Calculations on CaAgAs (Pnma) (at 300 K) with r²SCAN yield a frequency below which heat is carried in 100 nm grains (50%) of 43 cm-1 and a frequency below which heat is carried in 100 nm grains (90%) of 172 cm-1.

Calculations on Y2Te3 (C2/m) (at 300 K) with r2SCAN+rVV10 yield a frequency below which heat is carried in 100 nm grains (50%) of 44 cm-1 and a frequency below which heat is carried in 100 nm grains (90%) of 123 cm-1.

With r²SCAN, we obtain for Sr2Zn2O2TeSe (P3m1) (at 300 K) a frequency below which heat is carried in 100 nm grains (50%) of 66 cm-1 and a frequency below which heat is carried in 100 nm grains (90%) of 141 cm-1.

Calculations on AgSiF6 (P-1) (at 300 K) with r²SCAN yield a frequency below which heat is carried in 100 nm grains (50%) of 58 cm-1 and a frequency below which heat is carried in 100 nm grains (90%) of 361 cm-1.

With r²SCAN, we obtain for Mg(HSeO3)2 (P21/c) (at 300 K) a frequency below which heat is carried in 100 nm grains (50%) of 60 cm-1 and a frequency below which heat is carried in 100 nm grains (90%) of 231 cm-1.

With r²SCAN, we obtain for NiAuF (Pmn21) (at 300 K) a frequency below which heat is carried in 100 nm grains (50%) of 57 cm-1 and a frequency below which heat is carried in 100 nm grains (90%) of 175 cm-1.

Calculations on Sr2TmSbO6 (P21/c) (at 300 K) with r²SCAN yield a frequency below which heat is carried in 100 nm grains (50%) of 73 cm-1 and a frequency below which heat is carried in 100 nm grains (90%) of 214 cm-1.

Calculations on Ba4OCl6 (P63mc) (at 300 K) with r2SCAN+rVV10 yield a frequency below which heat is carried in 100 nm grains (50%) of 35 cm-1 and a frequency below which heat is carried in 100 nm grains (90%) of 113 cm-1.

With r²SCAN, we obtain for Zr2RuPtSb2 (I-42d) (at 300 K) a frequency below which heat is carried in 100 nm grains (50%) of 79 cm-1 and a frequency below which heat is carried in 100 nm grains (90%) of 168 cm-1.

Calculations on ZrSn2O6 (P-31m) (at 600 K) with r²SCAN yield a frequency below which heat is carried in 100 nm grains (50%) of 101 cm-1 and a frequency below which heat is carried in 100 nm grains (90%) of 285 cm-1.

Calculations on MgFe3Cr8O16 (P-4m2) (at 600 K) with r2SCAN+U yield a frequency below which heat is carried in 100 nm grains (50%) of 88 cm-1 and a frequency below which heat is carried in 100 nm grains (90%) of 264 cm-1.

With r2SCAN+U, we obtain for V(CO3)2 (P21/c) (at 600 K) a frequency below which heat is carried in 100 nm grains (50%) of 91 cm-1 and a frequency below which heat is carried in 100 nm grains (90%) of 391 cm-1.

Calculations on half-Heusler LaPdBi (at 600 K) with r2SCAN+rVV10 yield a frequency below which heat is carried in 100 nm grains (50%) of 54 cm-1 and a frequency below which heat is carried in 100 nm grains (90%) of 88 cm-1.

With r²SCAN, we obtain for NaNbSe2 (P63/mmc) (at 600 K) a frequency below which heat is carried in 100 nm grains (50%) of 99 cm-1 and a frequency below which heat is carried in 100 nm grains (90%) of 171 cm-1.

With r²SCAN, we obtain for CaMgP2O7 (P-1) (at 600 K) a frequency below which heat is carried in 100 nm grains (50%) of 104 cm-1 and a frequency below which heat is carried in 100 nm grains (90%) of 585 cm-1.

Calculations on MgGaF5 (P212121) (at 300 K) with r²SCAN yield a frequency below which heat is carried in 100 nm grains (50%) of 69 cm-1 and a frequency below which heat is carried in 100 nm grains (90%) of 174 cm-1.

With r²SCAN, we obtain for Tl2Ti(IO3)6 (R-3) (at 300 K) a frequency below which heat is carried in 100 nm grains (50%) of 32 cm-1 and a frequency below which heat is carried in 100 nm grains (90%) of 312 cm-1.

With r2SCAN+U+rVV10, we obtain for VOCl (Pmmn) (at 600 K) a frequency below which heat is carried in 100 nm grains (50%) of 134 cm-1 and a frequency below which heat is carried in 100 nm grains (90%) of 444 cm-1.

With r²SCAN, we obtain for SrTiO3 (P21/m) (at 300 K) a frequency below which heat is carried in 100 nm grains (50%) of 86 cm-1 and a frequency below which heat is carried in 100 nm grains (90%) of 402 cm-1.

Calculations on GaAl3N4 (P-43m) (at 300 K) with r²SCAN yield a frequency below which heat is carried in 100 nm grains (50%) of 239 cm-1 and a frequency below which heat is carried in 100 nm grains (90%) of 389 cm-1.